Simulation summary

PBEsol predicts that monoclinic CdHg2ZnTe4 (Pm) has a cell volume of 261.3 Å³ and a number of formula units Z of 1.